DFT results

- HfAuZn$_3$ (space group Pnma): DFT (r2SCAN) density of states at the Fermi energy including spin-orbit interaction 0.38 per eV per atom
- scandium niobate (010) (P2/c) on RuGe (100) (P2$_1$3): r2SCAN+rVV10 with HSE06 band edges valence band offset (film relative to the substrate) -3.26 eV, conduction band offset (film relative to the substrate) 1.33 eV
- SrMnGe (space group P4/nmm), T = 600 K: r2SCAN+rVV10 frequency below which phonons contribute 50% of κ$_L$ in 100 nm grains 82 cm-1, frequency below which phonons contribute 90% of κ$_L$ in 100 nm grains 136 cm-1
- face-centered cubic iridium, (311) facet, 3.5 Å slab: hybrid DFT (HSE06) (remark: doubtful: it includes the strain energy of another functional's geometry) specific surface energy 3.09 J/m2
- antifluorite beryllium carbide: PET-MAD-S 1.6 (machine-learned potential) speed of sound (longitudinal, polycrystalline) 13.87 km s⁻¹, polycrystalline transverse sound velocity 9.508 km s⁻¹, Debye temperature derived from elastic moduli 1632 K
- CeCoGeH (space group P4/nmm): DFT (r2SCAN) cohesive energy (E$_{coh}$) 4.35 eV atom⁻¹, density ρ 7.37 g/cm³
- NaCuTiSeS$_2$ (space group Cmcm): DFT (r2SCAN) electric field gradient V$_{zz}$ at Se 1.71 ×10²¹ V/m², EFG asymmetry parameter η at the Se site 0.06, electric field gradient V$_{zz}$ at S 2.55 ×10²¹ V/m², EFG asymmetry parameter η at the S site 0.96, S NQCC (absolute value) 4.28 MHz, highest zero-field quadrupole resonance frequency of the S nuclei 2.45 MHz
- SbP$_2$O$_6$F (space group C2/c): r2SCAN+rVV10 hull distance 48 meV atom⁻¹, cohesive energy (E$_{coh}$) 4.95 eV atom⁻¹, density ρ 3.38 g/cm³, heat of formation with spin-orbit effects included -2.155 eV atom⁻¹
- Ti$_3$GeC$_2$ MAX phase: DFT (r2SCAN) bulk modulus 188 GPa [experimental value: bulk modulus 179 GPa (anvil cell compression)]
- As$_2$S$_3$O$_{12}$ (space group P2$_1$/c): r2SCAN+rVV10 mean net atomic charge of As from Bader analysis 1.94 e, mean net atomic charge of S from Bader analysis 4.00 e, mean net atomic charge of O from Bader analysis -1.32 e
- Sr$_3$Mn$_2$NbO$_9$ (space group P-3m1): r2SCAN+U and HSE06 highest polar LO phonon frequency 789 cm-1
- YAG (YAG), N at the O position: hybrid DFT (HSE06) PL band width W(300 K) for electron capture by the 0 state 0.74 eV
- Zn$_3$CuO (space group Pm-3m): PET-OMat-S (machine-learned potential) speed of sound (longitudinal, polycrystalline) 3.996 km s⁻¹, polycrystalline transverse sound velocity 1.251 km s⁻¹, Debye temperature derived from elastic moduli 175.4 K
- BaAu (space group Fm-3m): DFT (r2SCAN) optical absorption per unit volume of a small spherical particle in water between 400 and 700 nm 52 μm²/μm³, optical absorption per unit volume of a small spherical particle in water between 700 and 1350 nm 6.2 μm²/μm³
- Pd3InO6 (space group Cmmm): DFT (r2SCAN) (ρλ)_max (worst transport axis) 85.4 ×10⁻¹⁶ Ω m²
- ScHf$_4$In$_5$ (space group P4/mmm): DFT (r2SCAN) bulk modulus 99 GPa
- HfCoGa2 (space group Cmcm), +2% biaxial strain in the (100) plane: N12 density of electronic states g(E) within roughly 0.2 eV on either side of the Fermi level 0.441 states/eV per atom
- V$_6$C$_5$ (0001) (P3$_1$12)/scandium aluminate (110) (Pnma) stack: r2SCAN+rVV10 with HSE06 band edges (remark: this method failed a lab check: a barrier's change between two metals on one substrate) electron barrier height 2.96 eV, hole barrier height 3.58 eV
- C$_8$H$_{32}$N$_4$O$_{16}$P$_4$ (space group P-1): r2SCAN+rVV10 effective electron mass at 11° to the [111] direction 0.64 m_0, effective electron mass at 23° to the b* axis 0.81 m_0, effective electron mass at 18° to the [10−1] direction 1.1 m_0
- Rh2ZrAl (space group P4/mmm): DFT (r2SCAN) optical absorption per unit volume of a small spherical particle in water between 400 and 700 nm 15 μm²/μm³, optical absorption per unit volume of a small spherical particle in water between 700 and 1350 nm 6.4 μm²/μm³
- Ru$_3$Ir$_5$ (space group I-4m2): DFT (r2SCAN) shear modulus of elasticity 245 GPa, Young's modulus (Y) 600 GPa, lateral contraction ratio ν 0.23, density ρ 18.8 g/cm³, bulk modulus of elasticity 364 GPa, universal elastic anisotropy index 0.24
- crystalline Pt3Nb on amorphous ZrO2 with 2 O/nm² between them: DFT (r2SCAN) (remark: a learned potential made the glass; this method failed its lab check) effective work function 4.796 eV
- KAgBr$_6$ (space group P-1): r2SCAN+rVV10 calculated electronic band gap 1.18 eV
- OII-hafnia: DFT (r2SCAN) conduction-band effective mass 0.89 m_0
- Ge5Si4C (space group Imm2), +3% biaxial strain in the (001) plane: DFT (r2SCAN) maximum first-shell bond length around germanium 2.426 Å, strain component in the direction normal to (001) -2.195 %
- antiperovskite Eu$_3$SnO: DFT (r2SCAN) shear modulus of elasticity 40.7 GPa, Young's modulus (Y) 98 GPa
- SrLaAuS3 (space group Cmcm), on the lattice of SrYAuS3: hybrid DFT (HSE06) (remark: without LO-TO splitting) top zone-centre optical mode 305 cm-1
- barium aluminum tantalate (space group Fm-3m), neutral O vacancy, cell size N$_{atoms}$ = 40: hybrid DFT (HSE06) calculated largest energy gap near the Fermi level 3.240 eV, calculated E$_{gap}$ (HOMO-LUMO) 1.635 eV
- BiCuCl$_4$ (space group I4$_1$/a): hybrid DFT (HSE06) calculated smallest direct gap 2.80 eV, calculated E$_g$^SOC 1.76 eV
- rhodium monoboride (space group P6$_3$/mmc): DFT (PBEsol) elastic constant C$_{33}$ 331.1 GPa, elastic constant C$_{44}$ 169.5 GPa, VRH Poisson's ratio 0.329, speed of sound (longitudinal, polycrystalline) 6.957 km s⁻¹, polycrystalline transverse sound velocity 3.510 km s⁻¹, Debye temperature derived from elastic moduli 544.5 K
- NaLuAg$_2$Cl$_6$ (space group R3), pressurized to 6 GPa: DFT (PBEsol) elastic constant C$_{33}$ 71.23 GPa, elastic constant C$_{44}$ 2.33 GPa, VRH Poisson's ratio 0.477, speed of sound (longitudinal, polycrystalline) 3.573 km s⁻¹
- Sr$_3$Ce$_2$UN$_6$ (space group C2/m): DFT (r2SCAN) orbital-resolved DOS at E$_F$ for Sr 4d (eV⁻¹ per Sr atom) 0.14, orbital-resolved DOS at E$_F$ for Ce 5d (eV⁻¹ per Ce atom) 0.088, orbital-resolved DOS at E$_F$ for Ce 4f (eV⁻¹ per Ce atom) 3.52, orbital-resolved DOS at E$_F$ for U 6d (eV⁻¹ per U atom) 0.040, orbital-resolved DOS at E$_F$ for U 5f (eV⁻¹ per U atom) 0.070, orbital-resolved DOS at E$_F$ for N 2p (eV⁻¹ per N atom) 0.013